Calculated properties

lithium orthoantimonate (Li$_{3}$SbO$_{4}$) in P2/c by DFT-r2SCAN -> net moment 0.00 μB per formula unit
AuS$_{2}$Sb in C2/c by DFT-r2SCAN -> total spin moment 0.00 μB per formula unit
Cs$_{4}$F$_{6}$Pb in R$\bar{3}$c by DFT-PBEsol -> magnetic moment per formula unit 0.00 μB
Al$_{20}$Mo$_{9}$Zn$_{7}$ in Fmmm by OFR2 -> magnetic moment 0.00 μB per formula unit
Ag$_{8}$Cd$_{3}$S$_{4}$Se$_{12}$Sn$_{4}$V in Cm by r2SCAN+rVV10 (remark: the magnetic order is undecided) -> net moment per formula unit 0.00 μB
rubidium hexafluorostannate (Rb$_{2}$SnF$_{6}$) in Fm$\bar{3}$m by PBE0 -> net moment 0.00 μB per formula unit
Ga$_{3}$Mn$_{2}$Ni in P4/mmm by vdW-DF-cx (remark: another spin order may be lower) -> total magnetic moment per formula unit 4.41 μB
pyrite FeS2 in Pa-3 by r2SCAN+rVV10 -> total spin moment per formula unit 0.00 μB